DFT results

compound & space group & method & result \\
\hline
C3H6N6O5 & P2_1/c, No. 14 & r2SCAN+D3(BJ) & unit-cell volume 755.6 Å³; number of formula units Z 4 \\
C8H8Ag2N4O5S & P-1, No. 2 & r2SCAN+rVV10 & volume of the conventional unit cell (Z = 2) 555.0 Å³ \\
CaAuZn2 & R3m & r2SCAN & cell volume (hexagonal axes) 255.5 Å³; number of atoms in the cell 12 \\
HfZr3B4 & Cm & PBEsol & conventional cell volume (16 atoms) 208.9 Å³ \\